{"formula": "Fe7Rh4Ga", "sg": "P-3m1, trigonal", "case": "double counting: fixed, bands: pbesol, kelvin: 600", "xc": "PBEsol+DMFT at 600 K with a fixed double counting", "magnetic-ion contribution to the states at the poorer edge of the DMFT gap (0 if there is no gap or a wide band sets it) [%]": 0.00, "site-averaged persistent magnetic moment μ_Fe in DMFT [μ_B]": 2.44}
{"formula": "La3NiAlSe7", "sg": "P63", "case": "double counting: fixed, bands: pbesol, kelvin: 600", "xc": "PBEsol+DMFT at 600 K with a fixed double counting", "magnetic-ion contribution to the states at the poorer edge of the DMFT gap (0 if there is no gap or a wide band sets it) [%]": 0.00}